Simulation summary

DFT (r2SCAN) run on tetragonal Nb-Ru-Pt-Sn compound Nb2RuPtSn2 (I-42d), (101) surface, top layer half a plane of NbSn, then Pt, NbSn and Ru finished: direction-averaged surface stress (tensile positive) = 1.6 N/m
DFT (r2SCAN) run on monoclinic RbInF4·2H2O (C2/c) finished: energy offset between the first and second valence bands = 0.02 eV